| compound | symmetry | system | theory | remark | result | observed |
|---|---|---|---|---|---|---|
| HfAg9 | C2/m | - | DFT (r2SCAN) | - | interband imaginary permittivity ε″ at 0.5 eV 50; interband imaginary permittivity ε″ at 0.75 eV 51; interband imaginary permittivity ε″ at 1 eV 41; interband imaginary permittivity ε″ at 1.25 eV 36; interband imaginary permittivity ε″ at 1.5 eV 29; interband imaginary permittivity ε″ at 2 eV 21 | - |
| CsGaBr4 | Pnma | - | MS0 | - | calculated Eg 4.11 eV | - |
| MgCd2Se3 | Cmc21 | - | r²SCAN+rVV10 | - | total magnetic moment per atom 0.00 Bohr magnetons per atom | - |
| Bi2MgSe4 | R-3m | - | GW (G0W0 from r²SCAN) | - | calculated minimum direct band gap 1.37 eV; spectral weight of the quasiparticle peak at the VBM 0.77; quasiparticle renormalization factor Z at the CBM 0.79; calculated Eg^SOC 0.71 eV; calculated lowest direct bandgap including spin-orbit interaction 0.71 eV | - |
| NaBrO3 | P213 | - | revPBE+D3 | of the electrons alone, at long wavelengths | n 1.65; birefringence Δn 0.000 | refractive index = 1.6168 (cubic, at 589 nm) |
| amorphous Hf0.59Al0.41O0.86N0.62 | - | - | r²SCAN+rVV10 | a learned potential made the glass | vibrational specific heat (harmonic, T = 500 K) 0.388 J g⁻¹ K⁻¹; vibrational specific heat (harmonic, T = 600 K) 0.404 J g⁻¹ K⁻¹ | - |
| EuNi4Sb2 | P42/mnm | - | DFT-PBEsol | - | ν (Hill average) 0.328; aggregate compressional wave velocity VP 4.496 km/s; S-wave velocity of the polycrystalline material 2.275 km/s; ΘD (elastic) 300.4 K | - |
| C2H5KN3O4PS | P-1 | - | r²SCAN+rVV10 | - | principal EFG component Vzz at the S site 18.1 ×10²¹ V/m²; quadrupole asymmetry parameter for sulfur 0.23; magnitude of the S quadrupole coupling constant 30.4 MHz; S NQR frequency ν_NQR (highest line) 15.3 MHz | - |
| Tm(HCO2)3 | R3m | - | DFT (r2SCAN) | signs depend on the cell's orientation | electronic contribution to the Pockels coefficient r22 -0.84 pm/V; electronic contribution to the Pockels coefficient r51 0.14 pm/V; electronic contribution to the Pockels coefficient r33 0.26 pm/V; electronic contribution to the Pockels coefficient r13 0.14 pm/V | - |
| PbCd4S5 | Imm2 | - | DFT (r2SCAN) | - | me* 0.69 mₑ | - |
| TiMnH | P4/nmm | - | DFT (r2SCAN) | - | calculated density 5.17 g/cm³; cohesive energy per atom 3.72 eV per atom; density of states at the Fermi level 0.49 per eV per atom | - |
| Ba3As2O8(0001) on rhombohedral MoS2(0001) | - | - | r²SCAN+rVV10 | - | work of separation (WoS) 0.34 J m-2; shortest interfacial contact distance 3.47 angstrom; interface dipole Δ -0.40 eV | - |
| GdBi2O4I | P4/mmm | - | DFT (r2SCAN) | - | VB1–VB2 splitting in the spin channel of the VBM 0.00 eV | - |
| Sr5Cu2O8 | I4/mmm | - | DFT (r2SCAN) | - | Sr RMS displacement per axis at 0 K 0.040 angstrom; Cu RMS displacement per axis at 0 K 0.037 angstrom; O RMS displacement per axis at 0 K 0.057 angstrom | - |
| BaFeCoO6 | P312 | at 1.5 GPa | vdW-DF-cx | - | total magnetic moment per atom 0.54 Bohr magnetons per atom | - |
| Sc4MnAg3 | P4/mmm | - | DFT (r2SCAN) | - | ρλ product along the least favorable axis 48.8 ×10⁻¹⁶ Ω m² | - |
| Hg2TcI8 | C2/m | - | r²SCAN+rVV10 | - | hull distance 47 meV/atom; cohesive energy per atom 2.03 eV per atom; calculated density 5.93 g/cm³; ΔHf (incl. SOC) -0.227 eV per atom | - |
| (10-10)-oriented Sc3Ru3BP2 surface | P-62m | 11.3 Å thick | hybrid DFT (HSE06) | - | calculated Eg 0.00 eV | - |
| Mn3Fe8O16 | P2 | - | r²SCAN+U | - | total magnetic moment per atom 0.48 Bohr magnetons per atom | - |
| BeTe | F-43m | - | HSE06+D3 | - | calculated Eg 2.53 eV | band gap = 2.8 eV (zinc blende, 300 K, indirect, optical reflection) |
| MgCu2SiSeTe3 | Cm | +1.5% biaxial strain in the (001) plane | DFT (r2SCAN) | - | wavenumber of the lowest-lying optical phonon at the Brillouin zone centre (negative if imaginary) 53.08 cm⁻¹ | - |
| HfZn | Pm-3m | - | DFT (r2SCAN) | - | NN Hf–Zn separation 2.84 angstrom | - |
| Ge2Sb2S5 | P-3m1 | - | r²SCAN+rVV10 | may be too low, without LO-TO splitting | ω_max 301 cm⁻¹ | - |
| Zn2MoO4(SeO3) | P21 | - | DFT (r2SCAN) | - | vibrational Helmholtz free energy at 50 K 66 meV/atom; vibrational Helmholtz free energy at 100 K 64 meV/atom; vibrational Helmholtz free energy at 200 K 52 meV/atom; vibrational Helmholtz free energy at 298 K 31 meV/atom; vibrational Helmholtz free energy at 600 K -66 meV/atom; vibrational Helmholtz free energy at 1000 K -249 meV/atom | - |